- trigonal Al₂CaGe₂O₈ (P-3), n-type carriers: HSE06 with spin–orbit coupling maximum PF/τ at room temperature 2.8 ×10¹⁰ W/(m K² s), maximum PF/τ at 600 K 7.7 ×10¹⁰ W/(m K² s), maximum PF/τ at 900 K 14 ×10¹⁰ W/(m K² s)
- monoclinic Ga₄Ta₃Zr₂ (P2₁/c): DFT (r2SCAN) formation energy -0.53 eV per atom
- monoclinic OTe₂Y₂ (C2/m): r²SCAN+rVV10 mh at 9° to the (100) plane normal 0.84 m0, effective hole mass parallel to b 1.3 m0, hole effective mass at 9 degrees from the crystallographic c direction 2.7 m0
- rhombohedral AuBa₂N (R3m): DFT (PBEsol) longitudinal sound velocity vl (polycrystalline) 2.895 km s⁻¹, polycrystalline shear wave velocity 1.462 km s⁻¹, Debye temperature derived from elastic moduli 163.4 K
- trigonal Au₃RbSe₂ (P-3m1): r²SCAN+rVV10 vibrational free energy at 50 K 15 meV atom⁻¹, vibrational free energy at 100 K 4 meV atom⁻¹, vibrational free energy at 200 K -32 meV atom⁻¹, vibrational free energy at 298 K -80 meV atom⁻¹, vibrational free energy at 600 K -270 meV atom⁻¹, vibrational free energy at 1000 K -583 meV atom⁻¹
- trigonal ordered CdTe₀.₈Se₀.₂ (P3m1): r²SCAN+rVV10 and r²SCAN Fröhlich coupling constant α for electrons 0.353, polaronic binding energy of a conduction electron 7.6 meV, electron-polaron mass m_pol 0.12 m0
- L12 Pd₃Y: DFT (r2SCAN) density ρ 9.87 g cm⁻³, E_hull (compound itself excluded from the hull) -109 meV atom⁻¹, atomisation energy per atom 4.99 eV per atom, Fermi-level density of states 0.31 per eV per atom
- orthorhombic BeF₄LiNa (010) surface (Pnma): DFT (r2SCAN) surface energy 0.51 J/m^2
- TiSnTaS6 (P3m1): optPBE-vdW formation energy -1.02 eV per atom
- tetragonal OTeZn₂ (I-42d): r²SCAN+rVV10 density ρ 6.24 g cm⁻³, E_hull (compound itself excluded from the hull) 177 meV atom⁻¹, atomisation energy per atom 3.10 eV per atom
- monoclinic ordered Mg₀.₂Zn₀.₁Hg₀.₇S₀.₆Se₀.₄ (C2): DFT (PBEsol) alloy formation enthalpy from the I-4m2 parent compounds MgZn₄S₃Se₂ and MgHg₄S₃Se₂ 0.744 meV atom⁻¹
- SrAg4Zn (P-6m2), +1% biaxial strain in the (0001) plane: HISS computed energy gap 0.00 eV
- trigonal La₂LuO₆Y (P-3m1): SG4 n(193 nm) 2.275, 193 nm extinction coefficient 1.387, direction-averaged n(0) 2.111, optical anisotropy Δn (ne − no) -0.057
- CsRb2LaI6 (R3): r²SCAN+rVV10 computed minimum direct band gap with spin-orbit coupling 3.43 eV
- monoclinic Ba₄CaCr₄Cu₂F₂₈ (C2): r²SCAN+U energy offset ΔE to the next same-spin valence band 0.01 eV, energy distance to the opposite-spin VBM 0.94 eV
- rhombohedral As₃SiTe₄Y₈ (R-3m): r²SCAN+rVV10 total DOS at the Fermi energy calculated with SOC 0.34 per eV per atom
- Rb2KUTe4 (P2/m): r²SCAN+rVV10 volume 40.4 Å³ per atom
- (Si₀.₂₅Ge₀.₇₅)₂ON₂ (Cmc2₁), substitutionally disordered alloy: DFT (r2SCAN) ⟨dNN(Si–O)⟩ 1.63 Å, ⟨dNN(Si–N)⟩ 1.74 Å, ⟨dNN(Ge–O)⟩ 1.76 Å, ⟨dNN(Ge–N)⟩ 1.82 Å
- monoclinic FrS₈Y₅ (C2/m): r²SCAN+rVV10 energy spacing of the two uppermost valence bands 0.00 eV
- U3Ni3Sn4 (I-43d): DFT (r2SCAN) 5s orbital population per Sn atom (occupied states) 1.3, mean energy of the filled tin 5s states measured from the Fermi level -7.46 eV, 5p orbital population per Sn atom (occupied states) 2.6, mean energy of the filled tin 5p states measured from the Fermi level -2.49 eV
- cubic HgNa₂Pb (F-43m), n-type carriers: HSE06 with spin–orbit coupling S at carrier concentration 1e+18 cm⁻³ and T = 600 K -47 μV K⁻¹, S at carrier concentration 1e+19 cm⁻³ and T = 600 K -47 μV K⁻¹, S at carrier concentration 1e+20 cm⁻³ and T = 600 K -51 μV K⁻¹, S at carrier concentration 1e+21 cm⁻³ and T = 600 K -59 μV K⁻¹
- orthorhombic B₄Ta₃W₃ (Amm2): DFT (r2SCAN) C11 543 GPa, C12 192 GPa, C13 197 GPa, C22 580 GPa, C23 190 GPa, C33 571 GPa
- BaYCuTe3 (Cmcm): r²SCAN+rVV10 (remark: without LO-TO splitting) ω_max(Γ) 177 1/cm
- monoclinic Cl₆MgPu₂ (C2/m): hybrid DFT (HSE06) computed lowest direct bandgap 1.25 eV
- orthorhombic BaHIO (Pnma), holes: HSE06 with spin–orbit coupling maximum PF/τ at room temperature 11 ×10¹⁰ W/(m K² s), maximum PF/τ at 600 K 25 ×10¹⁰ W/(m K² s), maximum PF/τ at 900 K 33 ×10¹⁰ W/(m K² s)
- rhombohedral La₃O₈PuRb₃ (R-3m): DFT (r2SCAN) effective density of states at the valence band edge at room temperature 2.7e+20 per cm³, energy offset ΔE to the next same-spin valence band 0.01 eV, energy distance to the opposite-spin VBM 1.82 eV
- rhombohedral O₃Sn₂ (R-3), point defect Hᵢ: r²SCAN+rVV10 with HSE06 band edges zero-phonon line energy E_ZPL for capture of an electron by the defect with charge 0 1.78 eV, Franck-Condon shift dFC for capture of an electron by a center of charge 0 0.79 eV, avg. phonon energy (e⁻ capture at q = 0) 33 meV, Huang–Rhys factor (lower bound) for electron capture in the 0 charge state 23.6, configuration-coordinate crossing-point barrier for electron capture by the 0 charge state 0.31 eV, emission peak energy for radiative electron capture in charge state 0 0.99 eV
- ScTi2Mn (F-43m), no spin: DFT (r2SCAN) formation energy 0.34 eV per atom
- monoclinic As₃GeLa₆S₂ (C2/m): r²SCAN+rVV10 first-neighbor distance r(La–S) 3.01 Å, first-neighbor distance r(La–As) 3.02 Å, first-neighbor distance r(La–Ge) 3.03 Å
- alpha-quartz O₂Si, Ga_Si–Naᵢ center: DFT (r2SCAN) pairing energy ((Ga_Si-Naᵢ)• formed from Ga_Si× + Naᵢ•, positive means attraction) 0.36 eV, pairing energy ((Ga_Si-Naᵢ)× formed from Ga_Si′ + Naᵢ•, positive means attraction) 1.23 eV
- hexagonal BRu (P6₃/mmc): SOGGA formation energy -0.20 eV per atom
- tetragonal HSbSr₂ (P4/nmm), at a temperature of 600 K: r²SCAN+rVV10 a-axis phonon thermal conductivity κph 2.0 W m⁻¹ K⁻¹, κph ∥ b 2.0 W m⁻¹ K⁻¹, lattice thermal conductivity along the c axis 1.4 W m⁻¹ K⁻¹